r2SCAN meta-GGA predicts that YPbSn in Cmcm, No. 63 has a Sn 5s PDOS per atom integrated over occupied states of 1.4, a centre of gravity of the occupied Sn 5s states with respect to the Fermi energy of -7.25 eV, a Sn 5p PDOS per atom integrated over occupied states of 2.7 and a centre of gravity of the occupied Sn 5p states with respect to the Fermi energy of -2.42 eV. r2SCAN meta-GGA gives Ca4In2Ga in R-3m a cell volume per atom of 31 A^3/atom.